Calculated properties

DFT (r2SCAN) gives shandite-type Co3In2S2 a unit cell volume (hexagonal axes) of 333.5 Å³ and a number of formula units Z of 3. r²SCAN+rVV10 predicts that copper americium chloride (CuAmCl6) (space group C2/m) has a unit cell volume of 403.8 Å³, a number of atoms in the cell of 16 and a volume per atom of 25.24 Å³. SevenNet-l3i5+D3(BJ) (machine-learned potential) predicts that anti-La2O3-type Mg3Sb2 has a unit cell volume of 127.5 Å³ and a number of formula units Z of 1. SevenNet-l3i5+D3(BJ) (machine-learned potential) predicts that cadmium fluoride (CdF2) (space group P-3m1) has a unit cell volume (9 atoms) of 122.1 Å³. r²SCAN0 gives CaSi2B2O8 (space group Pnma) a unit cell volume (Z = 4) of 537.7 Å³. MACE-MPA-0 (machine-learned potential) predicts that Mg3Sn3Se2Te4 (space group C2/m) has a unit cell volume of 679.3 Å³ and a number of atoms in the cell of 24. hybrid DFT (HSE06) gives YNi2Mg3 (space group P6/mmm) a unit cell volume of 111.7 Å³ and a number of formula units Z of 1. DFT (r2SCAN) gives intermetallic ZrCu4Ag (space group F-43m) a unit cell volume of 333.6 Å³ and a number of atoms in the cell of 24. DFT-PBEsol predicts that cadmium tungsten nitride (CdWN2) (space group P63/mmc) has a unit cell volume of 89.96 Å³ and a number of formula units Z of 2. DFT-PBEsol predicts that ordered BaAl0.5Ga1.5Se4 (space group Pm) has a unit cell volume of 393.0 Å³ and a number of atoms in the cell of 14. r²SCAN+rVV10 predicts that GdBiTe3 (space group R-3m) has a unit cell volume (hexagonal axes, 30 atoms) of 1060 Å³ and a volume per atom of 35.33 Å³. DFT-PBEsol gives cubic WO3 a unit cell volume of 54.67 Å³, a number of atoms in the cell of 4 and a volume per atom of 13.67 Å³. DFT-PBEsol gives hcp Hf a unit cell volume (2 atoms) of 43.05 Å³. PET-OMat-S (machine-learned potential) predicts that intermetallic Fe3Co4Ni (space group Amm2) has a unit cell volume of 171.7 Å³, a number of atoms in the cell of 16 and a volume per atom of 10.73 Å³. r²SCAN+rVV10 gives LaSbO4 (space group P21/c) a unit cell volume (Z = 4) of 326.9 Å³. DFT (r2SCAN) predicts that KNpO3 (space group Pnma) has a unit cell volume of 317.2 Å³, a number of atoms in the cell of 20 and a volume per atom of 15.86 Å³. vdW-DF3-opt2 predicts that tantalum selenide (Ta2Se) (space group P4/nmm) has a unit cell volume (Z = 2) of 112.8 Å³ and a volume per atom of 18.80 Å³. DFT (r2SCAN) gives CaCu2F6 (space group I4/mmm) a unit cell volume (18 atoms) of 220.1 Å³. MACE-MPA-0 (machine-learned potential) predicts that Sc4Co2NiZn (space group R-3m) has a unit cell volume (hexagonal axes, Z = 3) of 387.6 Å³ and a volume per atom of 16.15 Å³. DFT (r2SCAN) predicts that Y2Co15Ga2 (space group R-3m) has a unit cell volume (hexagonal axes, 57 atoms) of 734.2 Å³ and a volume per atom of 12.88 Å³. hybrid DFT (HSE06) gives Sn2Ge3 (space group C2/m) a unit cell volume of 549.5 Å³ and a number of formula units Z of 4. DFT-PBEsol gives K2H4CoTe2O10 (space group P-1) (remark: doubtful) a unit cell volume of 247.8 Å³ and a number of atoms in the cell of 19. GFN1-xTB (tight binding) predicts that Ge3SiC2 (space group P3m1) has a unit cell volume of 98.64 Å³, a number of atoms in the cell of 6 and a volume per atom of 16.44 Å³. PET-OMat-S (machine-learned potential) predicts that Mn2PdAu (space group Fm-3m) (remark: not the ground state) has a unit cell volume (Z = 4) of 255.2 Å³.